Computed values

We ran r²SCAN on Hf6ON in R-3 and found that its S$_{vib}$(50 K) is 25.6 J/(mol K), its S$_{vib}$(100 K) is 87.2 J/(mol K), its S$_{vib}$(200 K) is 184.0 J/(mol K), its S$_{vib}$(298 K) is 252.0 J/(mol K), its S$_{vib}$(600 K) is 382.4 J/(mol K) and its S$_{vib}$(1000 K) is 482.4 J/(mol K).